Simulation summary

formula, symmetry, theory, result
GaMg2Ge, "R3m, #160", PET-OMat-S (machine-learned potential), unit cell volume (hexagonal axes) 261.2 Å³; number of formula units Z 3
ZrOsGe, "P-62m, #189", r2SCAN, unit cell volume (9 atoms) 149.6 Å³; volume per atom 16.62 Å³
Li2MgTc2O6, "P21, #4", r2SCAN, cell volume (22 atoms) 225.7 Å³
Li4MgMnN4, "Pmmn, #59", r2SCANh, cell volume V 201.2 Å³; number of atoms in the cell 20
magnesium silicon phosphide, "P3m1, #156", r2SCAN, unit-cell volume (Z = 1) 85.01 Å³
TaPtCuZn, "F-43m, #216", PBEsol, volume of the unit cell (16 atoms) 231.5 Å³; volume per atom 14.47 Å³
Y2Sc6SbAs7, "Imm2, #44", PBEsol, volume of the unit cell (32 atoms) 686.8 Å³
Ag4SnSb, "P4/mmm, #123", PET-OMat-S (machine-learned potential), volume of the unit cell 124.2 Å³; number of atoms in the cell 6
GaAlNSb, Pmm2, PBE, unit cell volume (4 atoms) 76.49 Å³; volume per atom 19.12 Å³
PbSi5C2Ge4, "Cm, #8", PBE, conventional cell volume 460.3 Å³; number of formula units Z 2
ordered Ge0.75Si0.25, "P-6m2, #187", r2SCAN, volume of the unit cell (8 atoms) 176.9 Å³; volume per atom 22.12 Å³
CaIn2Sn6, "C2/m, #12", r2SCAN, volume of the unit cell (18 atoms) 493.6 Å³
CoPtSn4, "R-3m, #166", r2SCAN, "cell volume (hexagonal axes, 18 atoms) 376.0 Å³; volume per atom 20.89 Å³"
CrMoO4, "Cmmm, #65", r2SCAN+U, unit cell volume (Z = 2) 127.0 Å³
Na2ZnH2Te, "Imm2, #44", r2SCAN+rVV10, volume of the conventional unit cell (12 atoms) 231.2 Å³; volume per atom 19.27 Å³
ordered Sn0.25Si0.75, "Cmcm, #63", MACE-MPA-0 (machine-learned potential), volume of the conventional unit cell (16 atoms) 379.0 Å³
VPtAl, "F-43m, #216", HSE12, volume of the conventional unit cell (12 atoms) 197.2 Å³; volume per atom 16.43 Å³
YAu8Al2, "C2/m, #12", r2SCAN, cell volume V (22 atoms) 401.4 Å³
LiTl2InCl6, "Fm-3m, #225", r2SCAN+rVV10, unit cell volume (Z = 4) 995.6 Å³
K2Mg4Cd13, "R3m, #160", r2SCAN, volume of the unit cell (hexagonal axes) 1369 Å³; number of formula units Z 3
BaPd2Cu3, "P6/mmm, #191", SG4, conventional cell volume 102.8 Å³; number of atoms in the cell 6; volume per atom 17.13 Å³
Bi3SbSeTe5, Cm, SevenNet-0+D3(BJ) (machine-learned potential), conventional cell volume 642.1 Å³; number of formula units Z 2
sodium hexachloropalladate(IV), "R-3, #148", r2SCAN+rVV10, "unit cell volume (hexagonal axes, 27 atoms) 616.1 Å³"
Rb2WClI3Br2, Cm, PET-MAD-S 1.6 (machine-learned potential), cell volume 647.1 Å³; number of formula units Z 2; volume per atom 35.95 Å³